Calculations on B2 Li1 Mg1 N4 Y1 [P2/m] with r2SCAN yield a volume of the conventional unit cell of 227.3 Å³ and a number of formula units Z of 2.